Computed values

We ran r2SCAN+rVV10 on K8As2Po in Immm, no. 71 and found that its volume of the conventional unit cell is 790.9 Å³ and its number of atoms in the cell is 22.